Calculated properties

We ran r2SCAN+rVV10 on RbAgYCl5 (C2/c) and found that its main component Vzz of the EFG tensor at Y is 3.66 ×10²¹ V/m² and its EFG asymmetry parameter η at the Y site is 0.69.

We ran r²SCAN on Ba2ScPt4Sn3 (P-4m2) and found that its main component Vzz of the EFG tensor at Ba is 3.85 ×10²¹ V/m², its EFG asymmetry parameter η at the Ba site is 0.92, its Ba NQCC (absolute value) is 22.0 MHz, its highest NQR transition frequency for Ba is 12.4 MHz, its main component Vzz of the EFG tensor at Sc is 3.83 ×10²¹ V/m² and its EFG asymmetry parameter η at the Sc site is 0.00.

When HfZrZnAl (I-4m2) is calculated with r²SCAN, the main component Vzz of the EFG tensor at Al is -2.29 ×10²¹ V/m², the EFG asymmetry parameter η at the Al site is 0.00, the Al NQCC (absolute value) is 8.11 MHz and the highest NQR transition frequency for Al is 2.43 MHz.

When ZrNb2Sn (Cmcm) is calculated with r²SCAN, the main component Vzz of the EFG tensor at Zr is 3.54 ×10²¹ V/m², the EFG asymmetry parameter η at the Zr site is 0.91, the Zr NQCC (absolute value) is 15.1 MHz, the highest NQR transition frequency for Zr is 4.04 MHz, the main component Vzz of the EFG tensor at Sn is -2.67 ×10²¹ V/m² and the EFG asymmetry parameter η at the Sn site is 0.85.

We ran r²SCAN on BPd6Zn2 (Fm-3m, no. 225) and found that its main component Vzz of the EFG tensor at Pd is -2.36 ×10²¹ V/m², its EFG asymmetry parameter η at the Pd site is 0.00, its Pd NQCC (absolute value) is 37.7 MHz, its highest NQR transition frequency for Pd is 11.3 MHz, its main component Vzz of the EFG tensor at Zn is 0.00 ×10²¹ V/m² and its main component Vzz of the EFG tensor at B is 0.00 ×10²¹ V/m².

We ran r²SCAN on Ca3MgNi14 (R3m, no. 160) and found that its main component Vzz of the EFG tensor at Mg is 0.38 ×10²¹ V/m², its EFG asymmetry parameter η at the Mg site is 0.00, its Mg NQCC (absolute value) is 1.84 MHz and its highest NQR transition frequency for Mg is 0.553 MHz.

When Ca3CeP6Th2 (C2/m, no. 12) is calculated with r2SCAN+rVV10, the main component Vzz of the EFG tensor at Ce is 4.23 ×10²¹ V/m², the EFG asymmetry parameter η at the Ce site is 0.06, the main component Vzz of the EFG tensor at Th is 9.53 ×10²¹ V/m², the EFG asymmetry parameter η at the Th site is 0.02, the Th NQCC (absolute value) is 717 MHz and the highest NQR transition frequency for Th is 215 MHz.

When Ag2Cu2Pd5 (P-1, no. 2) is calculated with r²SCAN, the main component Vzz of the EFG tensor at Cu is -0.38 ×10²¹ V/m², the EFG asymmetry parameter η at the Cu site is 0.79, the Cu NQCC (absolute value) is 2.00 MHz, the highest NQR transition frequency for Cu is 1.10 MHz, the main component Vzz of the EFG tensor at Ag is 2.10 ×10²¹ V/m² and the EFG asymmetry parameter η at the Ag site is 0.63.

We ran r²SCAN on InNY2 (P6_3/mmc, no. 194) and found that its main component Vzz of the EFG tensor at N is 0.20 ×10²¹ V/m², its EFG asymmetry parameter η at the N site is 0.00, its N NQCC (absolute value) is 0.097 MHz and its highest NQR transition frequency for N is 0.072 MHz.

When Ir2SiZn (P4/mmm, no. 123) is calculated with r²SCAN, the main component Vzz of the EFG tensor at Zn is -0.21 ×10²¹ V/m², the EFG asymmetry parameter η at the Zn site is 0.00, the Zn NQCC (absolute value) is 0.606 MHz, the highest NQR transition frequency for Zn is 0.182 MHz and the EFG asymmetry parameter η at the Si site is 0.00.

When Br4OPaTl (C2/m, no. 12) is calculated with r2SCAN+rVV10, the main component Vzz of the EFG tensor at Tl is -0.81 ×10²¹ V/m², the EFG asymmetry parameter η at the Tl site is 0.93, the main component Vzz of the EFG tensor at Pa is -40.8 ×10²¹ V/m², the EFG asymmetry parameter η at the Pa site is 0.38, the main component Vzz of the EFG tensor at O is 1.10 ×10²¹ V/m² and the EFG asymmetry parameter η at the O site is 0.19.

When Co2S2Y7 (Imm2, no. 44) is calculated with r²SCAN, the main component Vzz of the EFG tensor at Co is 5.32 ×10²¹ V/m², the EFG asymmetry parameter η at the Co site is 0.34, the Co NQCC (absolute value) is 54.0 MHz and the highest NQR transition frequency for Co is 11.4 MHz.

We ran r²SCAN on Nb2Si2Ti (P4/mbm, no. 127) and found that its main component Vzz of the EFG tensor at Ti is -0.86 ×10²¹ V/m², its EFG asymmetry parameter η at the Ti site is 0.00, its Ti NQCC (absolute value) is 5.13 MHz, its highest NQR transition frequency for Ti is 1.10 MHz, its main component Vzz of the EFG tensor at Nb is -1.58 ×10²¹ V/m² and its EFG asymmetry parameter η at the Nb site is 0.42.

When AlLa3Se6 (Cmc2_1, no. 36) is calculated with r2SCAN+rVV10, the main component Vzz of the EFG tensor at Al is 0.69 ×10²¹ V/m², the EFG asymmetry parameter η at the Al site is 0.66, the Al NQCC (absolute value) is 2.43 MHz and the highest NQR transition frequency for Al is 0.680 MHz.

When Ag6F12Ni (R-3, no. 148) is calculated with r2SCAN+U, the main component Vzz of the EFG tensor at Ag is -9.06 ×10²¹ V/m², the EFG asymmetry parameter η at the Ag site is 0.54, the main component Vzz of the EFG tensor at Ni is -0.38 ×10²¹ V/m², the EFG asymmetry parameter η at the Ni site is 0.00, the Ni NQCC (absolute value) is 1.48 MHz and the highest NQR transition frequency for Ni is 0.741 MHz.

We ran r²SCAN on Ga6LaRu (P4/mmm, no. 123) and found that its main component Vzz of the EFG tensor at La is 8.09 ×10²¹ V/m², its EFG asymmetry parameter η at the La site is 0.00, its La NQCC (absolute value) is 40.3 MHz, its highest NQR transition frequency for La is 8.64 MHz, its main component Vzz of the EFG tensor at Ru is 2.03 ×10²¹ V/m² and its EFG asymmetry parameter η at the Ru site is 0.00.

We ran r²SCAN on Cd2Ru(CN)6 (P-31m) and found that its main component Vzz of the EFG tensor at C is -6.74 ×10²¹ V/m², its EFG asymmetry parameter η at the C site is 0.19, its main component Vzz of the EFG tensor at N is -5.08 ×10²¹ V/m², its EFG asymmetry parameter η at the N site is 0.17, its N NQCC (absolute value) is 2.51 MHz and its highest NQR transition frequency for N is 1.99 MHz.

When AlCCrY2 (P4/mmm, no. 123) is calculated with r²SCAN, the main component Vzz of the EFG tensor at Y is -14.0 ×10²¹ V/m², the EFG asymmetry parameter η at the Y site is 0.35, the main component Vzz of the EFG tensor at Cr is -15.4 ×10²¹ V/m², the EFG asymmetry parameter η at the Cr site is 0.00, the Cr NQCC (absolute value) is 55.8 MHz and the highest NQR transition frequency for Cr is 27.9 MHz.